Computed values

PdSr₂O₂F₂ (I4/mmm); DFT-r2SCAN; net moment 0.00 μB/formula unit
1T-FeCl2 (P-3m1); rev-vdW-DF2 (remark: other calculations of this phase find no net moment); total magnetic moment 4.00 μB per formula unit
zirconium tin carbide MAX phase; r2SCAN+rVV10; net moment 0.00 μB/formula unit
AlZnAuLi₃As₃ (C222₁); DFT-HSE06; magnetic moment 0.00 μB per formula unit
Ti4N5 (P-1); DFT-r2SCAN; magnetic moment 0.00 μB per formula unit
Fe₂LiIO₆ (R3); LDA+U; net moment 0.00 μB/formula unit
holmium manganite (HoMnO₃) (P6₃cm); vdW-DF3-opt2 (remark: in its own antiferromagnetic order; 4f moments left out); total magnetic moment per formula unit 0.00 μB
Mn2Bi3 (Ibam); DFT-r2SCAN; net moment 7.06 μB/formula unit
V₃AlO₉ (C2/c); DFT-r2SCAN; total spin moment per formula unit 0.00 μB
ferberite (iron tungstate); r2SCAN+U; net moment per formula unit 0.00 μB
IrCoTa₂Zr₂Si₄ (C222); DFT (LDA) (remark: another spin order may be lower); net moment per formula unit 0.94 μB
SnHgAg₂Te₂S₂ (C2); DFT-r2SCAN; magnetic moment 0.00 μB/formula unit
KMgNiO6I (P312); DFT-r2SCAN; magnetic moment 2.0 μB per formula unit
TaV2O6 (P1); r2SCAN+U; total magnetic moment per formula unit 0.00 μ_B
TiLuNa₃O₅ (P1); DFT-HSE06; total spin moment 0.00 μB/formula unit
Co₃Fe₂ (I4/mmm); OFR2; magnetic moment per formula unit 10.67 μB
MoSiO₅ (P2₁/c); r2SCAN+rVV10; net moment 0.00 μB/formula unit
Na2In (Cmcm); r2SCAN+rVV10; total magnetic moment 0.00 μB per formula unit
In₄CdP₄S (R3m); HSE06+D3; total spin moment 0.00 μB per formula unit
AuCu3-type Sn₃Th (Pm3̄m); DFT-r2SCAN; total magnetic moment per formula unit 0.00 μB
Ga₂Ir₃Fe₃ (P4/nmm); DFT-r2SCAN; net moment per formula unit 9.9 μB
VRhTe (F-43m); PBEsol+SOC (remark: another spin order may be lower); total spin moment 2.00 μB per formula unit
Cd₅Te₄I₂ (P4̄m2); optB86b-vdW; total magnetic moment per formula unit 0.00 μ_B
HgMgLi₂ (Fm3̄m); DFT-r2SCAN; total spin moment per formula unit 0.00 μB